DFT results

According to r²SCAN, Cd₂SeTe (110) covered by NiAs₂ has an energy per unit interface area of 0.98 J m-2.
At the r²SCAN level, Sc4Sb2PSe (P2/m) shows an EFG tensor eigenvalue Vzz for P of -0.43 ×10²¹ V/m², a P-site field-gradient asymmetry parameter of 0.10, an EFG tensor eigenvalue Vzz for Se of -2.63 ×10²¹ V/m² and a Se-site field-gradient asymmetry parameter of 0.12.
At the r2SCAN with HSE06 band edges level, V_Be in SnBeAsP (I2₁2₁2₁, orthorhombic) (at the chemical potential limit most favorable to the defect) shows a formation energy in the +2 charge state with the Fermi level at the valence band maximum of 1.48 eV, a formation energy in the +1 charge state with the Fermi level at the valence band maximum of 1.71 eV, a formation energy in the 0 charge state with the Fermi level at the valence band maximum of 2.18 eV and a formation energy in the -2 charge state with the Fermi level at the valence band maximum of 3.30 eV.
At the r²SCAN level, ordered Sr₂Mg₀.₅Zn₀.₅ (P4/mmm, tetragonal) shows a stiffness coefficient c11 of 35.7 GPa, a stiffness coefficient c12 of 6.5 GPa, a stiffness coefficient c13 of 10.9 GPa, a stiffness coefficient c33 of 29.4 GPa, a stiffness coefficient c44 of 12.3 GPa and a stiffness coefficient c66 of 12.7 GPa.
At the r2SCAN+rVV10 level, YLaTl₂S₄ (P2/m, monoclinic) shows an avg. Bader vol. (Tl) of 30.5 Å³, an avg. Bader vol. (La) of 20.9 Å³, an avg. Bader vol. (Y) of 14.8 Å³ and an avg. Bader vol. (S) of 30.4 Å³.
According to r2SCAN+rVV10, amorphous SiBAlOxNy (Si:B:Al = 70:24:6, O:N = 83:17) (remark: a learned potential made the glass; the cells have voids) has a harmonic lattice specific heat CV at 500 K of 1.02 J g⁻¹ K⁻¹ and a harmonic lattice specific heat CV at 600 K of 1.09 J g⁻¹ K⁻¹.
According to r2SCAN+rVV10, C₂₂H₄₆N₆S₂ (P-1, triclinic) has a stiffness coefficient c44 of 7.9 GPa, a stiffness coefficient c55 of 4.9 GPa, a stiffness coefficient c66 of 8.7 GPa, a stiffness coefficient c14 of -2.9 GPa, a stiffness coefficient c15 of -4.5 GPa and a stiffness coefficient c16 of 9.3 GPa.
At the r2SCAN+rVV10 level, GaMgAg₂Te₄ (I-4, tetragonal) shows a density of states at the Fermi energy of 0.70 per eV per atom.
At the GGA-PBEsol level, Cu₂MgGeSe₄ (I-42m, tetragonal) (+1.5% axial strain in the [001] direction) (remark: without LO-TO splitting) shows a highest-frequency Γ mode without LO–TO splitting of 288 1/cm.
According to r²SCAN, Ga₃Ir (P4₂/mnm, tetragonal) (remark: has imaginary modes; without LO-TO splitting) has a highest-frequency Γ mode without LO–TO splitting of 304 1/cm.
At the r2SCAN+rVV10, from the elastic constants level, In₂AgAsTe₂ (I-4m2, tetragonal) shows a longitudinal sound velocity vl (polycrystalline average) of 3.50 km s⁻¹, a S-wave velocity VS of the polycrystalline aggregate of 1.69 km s⁻¹ and an elastic Debye temperature of 177 K.
According to r2SCAN+rVV10, GaY₈Ge₃Se₄ (R-3m, rhombohedral) has an EFG tensor eigenvalue Vzz for Ga of -7.89 ×10²¹ V/m², a Ga-site field-gradient asymmetry parameter of 0.00, a Ga quadrupolar coupling constant CQ (absolute value) of 32.6 MHz, a highest Ga NQR frequency of 16.3 MHz, an EFG tensor eigenvalue Vzz for Ge of 4.28 ×10²¹ V/m² and a Ge-site field-gradient asymmetry parameter of 0.26.
According to r2SCAN+rVV10, C13H10BF2N3 (Cc) has an effective hole mass along a direction tilted 24° from the normal to the a–b plane of 6.8 m0, a hole eff. mass (4° from [10−1]) of 15 m0 and a b-axis hole effective mass of 16 m0.
At the HSE06 with spin–orbit coupling level, p-type carriers in CaB₂S₄ (Cccm, orthorhombic) shows a Seebeck coefficient α for a doping density of 1e+18/cm³ at room temperature of 545 uV/K, a Seebeck coefficient α for a doping density of 1e+19/cm³ at room temperature of 349 uV/K, a Seebeck coefficient α for a doping density of 1e+20/cm³ at room temperature of 169 uV/K and a Seebeck coefficient α for a doping density of 1e+21/cm³ at room temperature of 49 uV/K.
According to PET-MAD-S 1.6 (machine-learned potential), GaAlHgSe₂ (C2/m, monoclinic) has a polycrystalline shear wave velocity of 1.389 km s⁻¹ and a Debye temperature from elastic constants of 151.9 K.
At the r²SCAN level, WCoLa₃O₆S₃ (P6₃/m, hexagonal) shows a Frohlich coupling strength for holes of 6.27 and a mean polar LO phonon energy of 46 meV.